Within MGGAC, Zr₃Ir₂Cu intermetallic [Cmmm] (-3% uniaxial strain along [001]) is found to have a DOS within ~0.2 eV of E_F of 0.642 states/eV per atom.
Within DFT-PBEsol, Y₂Ni₂Al intermetallic [Immm] (on the lattice of Er2Ni2Al) is found to have a DOS within ~0.2 eV of E_F of 0.730 states/eV per atom.